DFT results

Q: What does r²SCAN give for ordered SrIn0.25Al0.75 [No. 25]?
A: The Sr 4d partial density of states at the Fermi level per eV per Sr atom is 0.54, the In 5s partial density of states at the Fermi level per eV per In atom is 0.017, the In 5p partial density of states at the Fermi level per eV per In atom is 0.83 and the Al 3p partial density of states at the Fermi level per eV per Al atom is 0.84.

Q: What does r²SCAN give for In3Fe2Sr [No. 63]?
A: The largest on-site spin moment (sphere-integrated) is 2.88 μB and the ΔE (lowest non-altermagnetic order minus lowest altermagnetic order) is -301 meV per magnetic atom.

Task: estimate the r2SCAN with HSE06's shift result for melt-quenched amorphous Ge44Sb5Te28Se23 (at.%) (remark: a learned potential made the glass).
Answer: n at 1550 nm 4.295

Q: What does r²SCAN give for RhNi6Co2 [No. 12]?
A: The modulus of rigidity (G) is 95.0 GPa, the modulus of elasticity in tension is 249 GPa, the Poisson coefficient is 0.31, the density is 9.58 g/cm3, the K is 221 GPa and the elastic anisotropy (universal index) is 1.9.

Q: What does r²SCAN give for Co3TaSc2 [No. 65]?
A: The Sc 3d partial density of states at the Fermi level per eV per Sc atom is 0.24, the Ta 5d partial density of states at the Fermi level per eV per Ta atom is 0.48 and the Co 3d partial density of states at the Fermi level per eV per Co atom is 0.14.

Q: What does r²SCAN give for Cu2CdGeTeS3 [Cm] (at 300 K)?
A: The phonon thermal conductivity along the a axis is 3.9 W/mK, the b-direction phonon thermal conductivity kph is 3.6 W/mK and the c-axis phonon thermal conductivity kph is 3.4 W/mK.

Q: What does r²SCAN give for D022-TiGa3 [I4/mmm]?
A: The ε2 at 0.5 eV excluding the intraband (Drude) term is 19, the ε2 at 0.75 eV excluding the intraband (Drude) term is 18, the ε2 at 1 eV excluding the intraband (Drude) term is 12, the ε2 at 1.25 eV excluding the intraband (Drude) term is 15, the ε2 at 1.5 eV excluding the intraband (Drude) term is 21 and the ε2 at 2 eV excluding the intraband (Drude) term is 22.

Q: What does r2SCAN with HSE06 band edges give for a Sr-site vacancy in Sr2P6O17 [No. 4] (site 2a at 0.19 0 0.38, in the growth that favours it most)?
A: The formation energy ΔEf with the Fermi level at the center of the bandgap is 0.15 eV.

Q: What does HSE give for Zr replacing Sc (next to 3 La and 9 Sc) in Sc3La2 [No. 166] (1 in 21) (remark: doubtful: it includes the strain energy of another functional's geometry)?
A: The energy of substitution is 0.15 eV.

Q: What does r²SCAN give for SnPd [No. 194] (on the lattice of AuSn) (remark: without LO-TO splitting)?
A: The highest phonon wavenumber at q = 0 (without LO–TO splitting) is 179 cm⁻¹.

Q: What does r2SCAN+rVV10 give for PtPbKBr6 [No. 1]?
A: The atomic volume is 29.9 Å³/atom.

Q: What does r2SCAN+rVV10 give for ordered Ba0.25Sr0.75Cu [No. 156]?
A: The average Bader charge of Ba is 0.86 e, the average Bader charge of Sr is 0.88 e and the average Bader charge of Cu is -0.87 e.